Calculated properties

FeCaSrN2 (C2/m)
functional: HSE
unit cell volume: 362.2 Å³
number of formula units Z: 4